According to optB86b-vdW, BiPb (Cmcm) has a total magnetization of 0.00 μB per formula unit.
At the revPBE+D3 level, L10 titanium aluminide shows a total magnetization of 0.00 μB per formula unit.
According to r2SCAN+rVV10, Rb3FeS3 (P21/c) has a net moment m per formula unit of 0.00 Bohr magnetons.
At the HSE level, Y2Co5P2 (P4/mmm) (remark: another spin order may be lower) shows a net magnetic moment of 5.41 μB/formula unit.